Computed values

Formula, Symmetry, Theory, Result
ScMgZr2, Fm-3m, r²SCAN, unit cell volume (Z = 4) 363.0 Å³
K3HF2, Immm, r²SCAN, cell volume V (Z = 2) 237.0 Å³; volume per atom 19.75 Å³